First-principles data

TlKRbCl3 (space group P21/m, monoclinic)
functional: r2SCAN+rVV10
E above hull: 43 meV atom⁻¹
cohesive energy per atom: 3.23 eV/atom
D_calc: 3.75 g cm⁻³
formation energy with SOC: -1.858 eV/atom

PuLa3Cs4O8 (space group R-3m, rhombohedral)
functional: r2SCAN
E above hull: 17 meV atom⁻¹
cohesive energy per atom: 5.29 eV/atom
D_calc: 6.56 g cm⁻³
formation energy with SOC: -2.752 eV/atom

LaAgOS (lanthanum silver oxysulfide) (space group P4/nmm, tetragonal)
functional: r2SCAN
E above hull: 0.0 meV atom⁻¹
cohesive energy per atom: 5.37 eV/atom
D_calc: 6.50 g cm⁻³
measured: density = 6.3 g/cm³ (directly measured, not from X-ray cell, measured density)

Ni3Na2F8 (space group C2/m, monoclinic)
functional: r2SCAN+U
E above hull: 26 meV atom⁻¹
D_calc: 3.80 g cm⁻³

CeAl2AmO6 (space group Imm2)
functional: r2SCAN+U
remark: One compound that might be among its lowest competing phases, Ce5Am11O24 (structure by analogy, space group P1, with 40 atoms in its primitive cell), went uncalculated, so the energy above the hull may be too low
E above hull: 7 meV atom⁻¹

Mn2SnO4 (manganese orthostannate) (space group Pbam, orthorhombic)
functional: r2SCAN+U
E above hull: 8 meV atom⁻¹
D_calc: 6.02 g cm⁻³
formation energy with SOC: -1.978 eV/atom

AgPO2F2 (space group C2/c, monoclinic)
functional: r2SCAN
E above hull: 0.0 meV atom⁻¹
cohesive energy per atom: 4.35 eV/atom
D_calc: 3.68 g cm⁻³

Na2CaCeF8 (space group I-4m2)
functional: r2SCAN
E above hull: 0.0 meV atom⁻¹
cohesive energy per atom: 5.04 eV/atom
D_calc: 3.91 g cm⁻³

Al2GeCl8 (space group C2/m, monoclinic)
functional: r2SCAN+rVV10
E above hull: 46 meV atom⁻¹
cohesive energy per atom: 3.57 eV/atom
D_calc: 2.30 g cm⁻³

AlKCs2P2 (space group Ibam, orthorhombic)
functional: r2SCAN+rVV10
E above hull: 0.0 meV atom⁻¹
cohesive energy per atom: 2.89 eV/atom
D_calc: 3.47 g cm⁻³

K3HTe (space group Pm-3m, cubic)
functional: r2SCAN+rVV10
E above hull: 0.0 meV atom⁻¹
cohesive energy per atom: 2.41 eV/atom
D_calc: 2.76 g cm⁻³
formation energy with SOC: -0.880 eV/atom

NaCs2Se2 (space group C2/m, monoclinic)
functional: r2SCAN+rVV10
E above hull: 69 meV atom⁻¹
cohesive energy per atom: 2.82 eV/atom
D_calc: 4.06 g cm⁻³

AgRb5PoO2 (space group P4/mmm, tetragonal)
functional: r2SCAN+rVV10
E above hull: 0.0 meV atom⁻¹
cohesive energy per atom: 2.79 eV/atom
D_calc: 4.22 g cm⁻³
formation energy with SOC: -1.053 eV/atom

SnMnAg2Te4 (space group I-42m, tetragonal)
functional: r2SCAN+rVV10
E above hull: 44 meV atom⁻¹
cohesive energy per atom: 3.13 eV/atom
D_calc: 5.77 g cm⁻³
formation energy with SOC: -0.217 eV/atom

Al2SiTe6 (space group C2/c, monoclinic)
functional: r2SCAN+rVV10
E above hull: 119 meV atom⁻¹
cohesive energy per atom: 3.25 eV/atom
D_calc: 4.26 g cm⁻³
formation energy with SOC: -0.204 eV/atom

V3Nb2Cu15S20 (space group P-42m, tetragonal)
functional: r2SCAN
E above hull: 1 meV atom⁻¹
cohesive energy per atom: 4.33 eV/atom
D_calc: 4.03 g cm⁻³